First-principles data

| Compound | Symmetry | Case | Theory | Result | experiment |
|---|---|---|---|---|---|
| ScNbN2 | P63/mmc | - | DFT (r2SCAN) | volume per atom 10.8 Å^3/atom | - |
| Ag2NiCa8 | C2/m | - | DFT (r2SCAN) | absorption cross section per unit volume of a small sphere in water from 400 to 700 nm 58 μm²/μm³; absorption cross section per unit volume of a small sphere in water from 700 to 1350 nm 6.1 μm²/μm³ | - |
| stannite CdAg2GeSe4 | - | - | hybrid DFT (HSE06) | volume per atom 26.6 Å^3/atom | - |
| B3 BeS | - | (111)-plane biaxial strain: -1.5% | GW (G₀W₀@r²SCAN) | calculated band gap Eg 4.58 eV | unstrained BeS (F-43m): band gap 5.5 eV |
| chalcopyrite AlAgTe2 | - | - | the RPA on formation and cohesion (on r²SCAN's orbitals) | cohesive energy in the random-phase approximation 3.08 eV per atom; RPA-calculated E_form -0.48 eV per atom | - |
| MoGeAs | C2/m | - | DFT (r2SCAN) | absolute value of eQV_zz/h at the germanium nucleus 31.2 MHz; highest nuclear quadrupole resonance frequency of germanium 4.94 MHz; EFG tensor eigenvalue Vzz for As -15.5 ×10²¹ V/m²; electric field gradient asymmetry η at the arsenic nucleus 0.91; absolute value of eQV_zz/h at the arsenic nucleus 116 MHz; highest nuclear quadrupole resonance frequency of arsenic 65.7 MHz | - |
| K2Fr4I5Br | C2/m | - | hybrid DFT (HSE06) | calculated band gap Eg 4.51 eV | - |
| Fm-3m VN(100) on P42/mnm TiO2(110) | - | - | r²SCAN+rVV10 | shortest distance across the interface 2.01 Å; interfacial dipole -1.48 eV | - |